Computed values

At the r²SCAN level, Ba₂₁Bi₈Br₁₈ (Fm-3m) shows an atomic volume of 48 A^3/atom.
At the r²SCAN level, K₂InAsI₆ (R3) shows an atomic volume of 43 A^3/atom.